First-principles data

Rb3WCl7 (space group P4/mbm) | r2SCAN+U+rVV10 | unit-cell volume (22 atoms) 654.5 Å³
Co2Pt5Ni3 (space group C2/m) | PET-OMat-S (machine-learned potential) | volume of the conventional unit cell (20 atoms) 267.4 Å³
Lu5Ga3 (space group P6_3/mcm) | r2SCAN | unit cell volume (16 atoms) 381.3 Å³
Pb2SrZr3O9 (space group P4/mmm) | SevenNet-l3i5 (machine-learned potential) | unit cell volume 223.2 Å³ | number of formula units Z 1
GaAlNAs (space group R3m) | MACE-MPA-0 (machine-learned potential) | unit cell volume (hexagonal axes) 201.3 Å³ | number of formula units Z 3
Rh3SbTe2 (space group Cmcm) | r2SCAN+rVV10 | cell volume (24 atoms) 467.0 Å³
bcc Fe | PBEsol | unit cell volume 21.68 Å³ | number of atoms in the cell 2
Ba4P2O (space group Cmce) | HSE06 | unit cell volume 887.4 Å³ | number of atoms in the cell 28 | volume per atom 31.69 Å³
La6MgInC2 (space group P4/mmm) | PBEsol | unit cell volume (Z = 1) 279.3 Å³
InGa2Te2Se (space group Cm) | MACE-MPA-0+D3(BJ) (machine-learned potential) | cell volume (24 atoms) 715.2 Å³
Bi4P (space group I4/mmm) | PBE | cell volume V (Z = 2) 285.3 Å³
BiSnTe4 (space group P-3m1) | r2SCAN | cell volume V (Z = 2) 415.2 Å³
Sr2Mg2Ga15 (space group R-3m) | r2SCAN | cell volume (hexagonal axes) 1124 Å³ | number of formula units Z 3
ScTiGe (space group I4/mmm) | r2SCAN | unit-cell volume (Z = 4) 224.4 Å³ | volume per atom 18.70 Å³
Si3Ge3N8 (space group Pm) | MACE-MPA-0 (machine-learned potential) | volume of the conventional unit cell 162.1 Å³ | number of formula units Z 1 | volume per atom 11.58 Å³
CoNiIn (space group P3m1) | PBEsol | volume of the conventional unit cell (6 atoms) 79.62 Å³ | volume per atom 13.27 Å³
Cd4SSeTe2 (space group Pm) | PBE | unit cell volume 253.2 Å³ | number of formula units Z 1
Hf4N5 (space group I4/m) | r2SCAN | unit cell volume 225.9 Å³ | number of formula units Z 2 | volume per atom 12.55 Å³
Sr3Ti2O6 (space group Imm2) | r2SCAN | unit cell volume (Z = 2) 308.4 Å³
LaLu3Ag4O4 (space group I4mm) | r2SCAN | unit cell volume (24 atoms) 440.4 Å³
ordered HgS0.4Te0.6 (space group I-4m2) | PET-OMat-S (machine-learned potential) | volume of the unit cell (20 atoms) 655.0 Å³
alpha-Ta2C (space group P-3m1) | MACE-MPA-0 (machine-learned potential) | volume of the conventional unit cell 41.46 Å³ | number of formula units Z 1 | volume per atom 13.82 Å³
Ga7P5As2 (space group R3m) | GFN1-xTB (tight binding) | cell volume V (hexagonal axes) 962.0 Å³ | number of formula units Z 3
face-centered cubic W | GFN1-xTB (tight binding) | volume of the conventional unit cell (4 atoms) 67.41 Å³